At the r²SCAN level, SrSi4O9 (010) in Pbcm shows a surface ionization energy of 5.71 eV.
According to r2SCAN+rVV10, a B2 HoRh(110)/cubic ZnGa2O4(110) stack has a shortest distance across of 2.07 Å and an interface dipole of -1.03 eV.
At the r²SCAN level, Ca2PdSn3 in Cm shows a plasma frequency of 3.07 eV, a rms Fermi velocity of 5.13 ×10⁵ m/s, a resistivity times mean free path of 29.1 ×10⁻¹⁶ Ω m², a lowest plasma frequency of 2.56 eV, a highest plasma frequency of 3.64 eV and a resistivity times mean free path along best axis of 20.3 ×10⁻¹⁶ Ω m².
At the r²SCAN level, a statistically disordered mixed crystal of BaTixSn1−xO3 (x = 0.762) in Pm-3m shows a mean nearest neighbour distances (Ti–O) of 2.01 Å and a mean nearest neighbour distances (Sn–O) of 2.07 Å.